With r2SCAN, we obtain for Y2AuPd (Fm-3m) (on the lattice of Y2RhPd) a density of electronic states g(E) within roughly 0.2 eV on either side of the Fermi level of 0.612 states/eV per atom, an average Fermi velocity of 6.190 10⁵ m/s, a Drude plasma energy ħω_p averaged over directions of 6.359 eV and a bulk resistivity × MFP, directional mean of 8.874 10⁻¹⁶ Ω m².

Calculations on Nb2MoZn (P4/mmm) with HSEsol yield a density of electronic states g(E) within roughly 0.2 eV on either side of the Fermi level of 0.319 states/eV per atom.

With r2SCAN, we obtain for Zr<sub>2</sub>S<sub>3</sub> (C2/m, no. 12) (-2.25% [100] uniaxial strain, lateral dimensions fixed) a density of electronic states g(E) within roughly 0.2 eV on either side of the Fermi level of 0.454 states/eV per atom, a strain energy of 5.485 meV/atom and a σ<sub>uniaxial</sub> (tensile > 0) of -3.835 GPa.

With PBEsol, we obtain for Sc<sub>5</sub>PtNi<sub>4</sub> (P4/mmm, no. 123) a density of electronic states g(E) within roughly 0.2 eV on either side of the Fermi level of 0.706 states/eV per atom.

With rev-vdW-DF2, we obtain for Hf<sub>2</sub>TiInC (P4/mmm, no. 123) a density of electronic states g(E) within roughly 0.2 eV on either side of the Fermi level of 0.686 states/eV per atom.

Calculations on HfPd<sub>3</sub> (Pm-3m, no. 221) with r2SCAN (remark: doubtful) yield a density of electronic states g(E) within roughly 0.2 eV on either side of the Fermi level of 0.194 states/eV per atom.

Calculations on CdCuZn<sub>2</sub> (P4/mmm, no. 123) with AM05 yield a density of electronic states g(E) within roughly 0.2 eV on either side of the Fermi level of 0.205 states/eV per atom.

With PBEsol, we obtain for Zr<sub>4</sub>CoAg (P4/mmm, no. 123) a density of electronic states g(E) within roughly 0.2 eV on either side of the Fermi level of 0.695 states/eV per atom, a spin polarisation in the vicinity of the Fermi level of -11.81 %, an arithmetic mean of the Voigt and Reuss shear moduli of 46.20 GPa, a VRH-averaged elastic modulus E of 123.0 GPa, a C11 of 194.2 GPa and a C12 of 78.28 GPa.

With PBEsol, we obtain for the (10-10) surface of LaScCu4 (P6/mmm) (14.6 Å film) a density of electronic states g(E) within roughly 0.2 eV on either side of the Fermi level of 0.682 states/eV per atom.

Calculations on W<sub>3</sub>Pt (Pm-3n, no. 223) with r2SCAN yield a density of electronic states g(E) within roughly 0.2 eV on either side of the Fermi level of 0.868 states/eV per atom, an arithmetic mean of the Voigt and Reuss shear moduli of 108.3 GPa, a VRH-averaged elastic modulus E of 291.7 GPa, a C11 of 612.8 GPa, a C12 of 168.5 GPa and a C44 of 63.94 GPa.

Calculations on Ti<sub>5</sub>Al<sub>2</sub> (C2/m, no. 12) with SCAN+rVV10 (remark: doubtful: the average over energy may be far from the value at the Fermi level itself, and can even change the other way) yield a density of electronic states g(E) within roughly 0.2 eV on either side of the Fermi level of 0.959 states/eV per atom.

With SOGGA, we obtain for BaSrAu<sub>3</sub> (Amm2, no. 38) (under 6 GPa pressure) a density of electronic states g(E) within roughly 0.2 eV on either side of the Fermi level of 0.460 states/eV per atom.

With HSE06, we obtain for a (110) film of HfCu2In (about 9 Å thick) a density of electronic states g(E) within roughly 0.2 eV on either side of the Fermi level of 0.317 states/eV per atom.

With vdW-DF3-opt1, we obtain for the (100) surface of Ti2Ga3 (P4/m) (21.7 Å film) a density of electronic states g(E) within roughly 0.2 eV on either side of the Fermi level of 0.597 states/eV per atom.

With r2SCAN, we obtain for MgZr<sub>3</sub>Zn<sub>2</sub>NiAl<sub>2</sub> (Amm2, no. 38) a density of electronic states g(E) within roughly 0.2 eV on either side of the Fermi level of 0.328 states/eV per atom.

Calculations on cobalt monogermanide (Pnma, no. 62) (-3% biaxial strain parallel to (010)) with vdW-DF-cx yield a density of electronic states g(E) within roughly 0.2 eV on either side of the Fermi level of 0.816 states/eV per atom.